DFT results

r²SCAN+rVV10 with HSE06 band edges run on MgBaTe2 (space group Pnma), missing Ba atom (V(Ba)) (remark: further charges may be stable) finished: transition level above valence band (+2/0) = 0.34 eV, transition level below conduction band (+2/0) = 1.60 eV, transition level above valence band (0/-1) = 0.54 eV, transition level below conduction band (0/-1) = 1.41 eV, transition level above valence band (-1/-2) = 0.72 eV, transition level below conduction band (-1/-2) = 1.23 eV